Simulation summary

r2SCAN+rVV10 predicts that C$_{8}$H$_{15}$F$_{3}$N$_{4}$O$_{4}$ [#4] has an energy above hull of 174 meV/atom, a cohesive energy of 4.46 eV/atom and a density of 1.63 g/cm³.
DFT (r2SCAN) gives YAgS$_{2}$ [#109] an energy above hull of 21 meV/atom, a cohesive energy of 4.77 eV/atom and a density of 4.93 g/cm³.
DFT (r2SCAN) predicts that Rb$_{3}$IrH$_{6}$ [#225] has an energy above hull of 0.0 meV/atom, a cohesive energy of 2.78 eV/atom, a density of 4.62 g/cm³ and a formation energy with spin-orbit coupling of -0.443 eV/atom.
DFT (r2SCAN) gives Cs$_{3}$Sn$_{2}$(SO$_{4}$)$_{2}$Cl$_{3}$ [#12] an energy above hull of 46 meV/atom, a cohesive energy of 4.05 eV/atom, a density of 3.63 g/cm³ and a formation energy with spin-orbit coupling of -1.766 eV/atom.